First-principles data

When In2Ga3Sb5 [I-4m2] is calculated with HSE, the cell volume V is 626.5 Å³ and the number of atoms in the cell is 20.
When AuBa [P63/mmc] is calculated with SG4, the volume of the conventional unit cell (Z = 2) is 133.1 Å³.
We ran r²SCAN on Hg2IrNa3O6 [C2/m] and found that its cell volume (Z = 2) is 312.2 Å³.
When HgO4Y2 [C2/m] is calculated with r2SCANh, the cell volume V is 413.0 Å³ and the number of formula units Z is 4.
When Ag4Li4OS3 [Imm2] is calculated with SevenNet-0 (machine-learned potential), the volume of the conventional unit cell (Z = 2) is 495.7 Å³.
When RhSiSr [P4/nmm] is calculated with GGA-PBEsol, the unit cell volume is 140.6 Å³ and the number of formula units Z is 2.
When NPdV3 [Pm-3m] is calculated with LDA, the unit cell volume is 57.85 Å³, the number of formula units Z is 1 and the volume per atom is 11.57 Å³.
When O8Ta2Zn3 [C2/c] is calculated with r²SCAN, the unit cell volume is 636.5 Å³ and the number of atoms in the cell is 52.
We ran SevenNet-l3i5+D3(BJ) (machine-learned potential) on Bi8Se9 [R-3m] and found that its cell volume (hexagonal axes) is 1474 Å³ and its number of formula units Z is 3.
We ran r²SCAN on HgRu2Y3 [P4/mmm] and found that its volume of the unit cell is 129.2 Å³, its number of atoms in the cell is 6 and its volume per atom is 21.53 Å³.
We ran GGA-PBE on AsGaMn3 [P4/nmm] and found that its cell volume V (10 atoms) is 138.4 Å³ and its volume per atom is 13.84 Å³.
When Fe2PdTi [P4mm] is calculated with EAM (force field) (remark: doubtful: it relaxed to a cell whose proportions differ from the given one's by over 8%), the volume of the conventional unit cell (4 atoms) is 54.62 Å³.
When Au3Ti2 [C2/m] is calculated with GGA-PBEsol, the volume of the conventional unit cell is 164.0 Å³ and the number of atoms in the cell is 10.
When InO3Sc [R-3c] is calculated with GGA-PBE, the unit cell volume (hexagonal axes) is 382.2 Å³, the number of atoms in the cell is 30 and the volume per atom is 12.74 Å³.
When Ge4HfLu [Pm] is calculated with r2SCAN+SOC, the unit cell volume is 112.7 Å³ and the number of formula units Z is 1.
We ran HISS on Al3B2NP4 [R3m] and found that its cell volume V (hexagonal axes, 30 atoms) is 434.7 Å³.
When AlNaO6Pd2 [C2] is calculated with r2SCAN+rVV10, the unit cell volume is 247.6 Å³ and the number of atoms in the cell is 20.
When stannite Cu2CdSnSe4 [I-42m] is calculated with GGA-PBEsol, the unit-cell volume is 384.0 Å³, the number of formula units Z is 2 and the volume per atom is 24.00 Å³.
When BaO6PbTi2 [P4/mmm] is calculated with r²SCAN, the volume of the conventional unit cell (Z = 1) is 124.6 Å³ and the volume per atom is 12.46 Å³.
When O48PoSr16Ti15 [R-3] is calculated with HSE, the conventional cell volume (hexagonal axes) is 2890 Å³ and the number of formula units Z is 3.
We ran r²SCAN on BaBi2S7Sc2 [R32] and found that its cell volume (hexagonal axes) is 1310 Å³ and its number of atoms in the cell is 36.
When Ta2WZr [P4/mmm] is calculated with r²SCAN, the cell volume (4 atoms) is 74.49 Å³.
We ran r2SCAN+rVV10 on Cs4SnTe4 [I-42m] and found that its unit cell volume is 896.4 Å³, its number of atoms in the cell is 18 and its volume per atom is 49.80 Å³.
We ran GGA-PBEsol on C4Hf3V [Pmmm] and found that its volume of the unit cell is 91.10 Å³ and its number of atoms in the cell is 8.
We ran HSEsol+SOC on AlPd3 [I4/mcm] and found that its volume of the unit cell is 226.5 Å³ and its number of atoms in the cell is 16.
We ran GGA-PBEsol on AlGaMn6 [P4/mmm] and found that its unit cell volume (8 atoms) is 90.16 Å³ and its volume per atom is 11.27 Å³.
We ran r²SCAN on V6GaAl [Amm2] and found that its cell volume V (16 atoms) is 219.2 Å³.
When Hf2ScZr4 [R-3m] is calculated with r²SCAN, the unit cell volume (hexagonal axes) is 490.2 Å³ and the number of formula units Z is 3.
We ran r2SCAN+rVV10 on N2ThZr [R-3m] and found that its volume of the conventional unit cell (hexagonal axes, 12 atoms) is 170.6 Å³ and its volume per atom is 14.22 Å³.
We ran LDA on BiGeS4Sb [R3m] and found that its unit cell volume (hexagonal axes, Z = 3) is 465.1 Å³.
When I6K2TlY [R3] is calculated with r²SCAN, the volume of the unit cell (hexagonal axes, Z = 3) is 1425 Å³.
When Au2IrZn3 [Amm2] is calculated with r²SCAN, the cell volume V (Z = 2) is 180.0 Å³.